Calculated properties

Rb2VPAs in Immm by DFT-PBEsol → cell volume V 273.3 Å³, number of atoms in the cell 10
CsLiZnS2 in C2/c by mBEEF → cell volume V 474.3 Å³, number of atoms in the cell 20
Ba4O3 in P-43m by mBEEF → cell volume V 221.5 Å³, number of atoms in the cell 7
orthorhombic Sc5As4Te in Immm by DFT-r2SCAN → cell volume V (Z = 2) 429.4 Å³
rhombohedral GaNiO3 in R-3 by DFT-r2SCAN → cell volume V (hexagonal axes, 30 atoms) 281.5 Å³
triclinic Nb15CrNi8O48 in P1 by r2SCAN+U → cell volume V 799.2 Å³, number of atoms in the cell 72, volume per atom 11.10 Å³
monoclinic CaHBO3 in P2_1/c by MACE-MPA-0 (machine-learned potential) → cell volume V (Z = 4) 264.3 Å³
ZnCdS2 in P-4m2 by PBEsol+D3(BJ) → cell volume V 84.75 Å³, number of formula units Z 1
tetragonal AuThLi in P4/nmm by DFT-r2SCAN → cell volume V (Z = 2) 136.9 Å³
rhombohedral Au2TaTi2N2 in R-3m by DFT-r2SCAN → cell volume V (hexagonal axes, Z = 3) 277.8 Å³
monoclinic MoLa2O6 in C2 by DFT-HSE06 → cell volume V (Z = 2) 283.7 Å³
orthorhombic Ti2BiNaO6 in Pmm2 by SevenNet-l3i5 (machine-learned potential) → cell volume V (10 atoms) 132.8 Å³
NbCu3 in P63/mmc by r2SCAN+SOC → cell volume V (Z = 2) 106.3 Å³
orthorhombic W3Mo2C5 in Amm2 by DFT-PBEsol → cell volume V 204.8 Å³, number of formula units Z 2
rhombohedral InS in R-3m by vdW-DF3-opt2 → cell volume V (hexagonal axes, 12 atoms) 318.5 Å³
K2CdThTe4 in P2/m by DFT-PBEsol → cell volume V 281.6 Å³, number of atoms in the cell 8
PdFe in P-6m2 by SevenNet-0 (machine-learned potential) → cell volume V (Z = 1) 28.09 Å³
tetragonal Al5As4Sb in I-4m2 by AM05 → cell volume V 484.2 Å³, number of formula units Z 2, volume per atom 24.21 Å³
hexagonal Fe2Cs3Br9 in P6_3/mmc by r2SCAN+rVV10 → cell volume V (Z = 2) 907.5 Å³, volume per atom 32.41 Å³
hexagonal WSnSr2O6 in P6_3/mcm by DFT-r2SCAN → cell volume V 389.8 Å³, number of atoms in the cell 20, volume per atom 19.49 Å³
hexagonal Li3WO5H in P6_3mc by DFT-r2SCAN → cell volume V 287.2 Å³, number of formula units Z 2
LiHfPdIn in F-43m by DFT-r2SCAN → cell volume V (Z = 4) 270.0 Å³, volume per atom 16.87 Å³
cubic Ni3Nb in Pm-3n by r2SCAN-L → cell volume V 99.99 Å³, number of atoms in the cell 8
trigonal NiZn2O3 in P-3m1 by rigid-ion Morse (force field) → cell volume V 54.60 Å³, number of atoms in the cell 6, volume per atom 9.100 Å³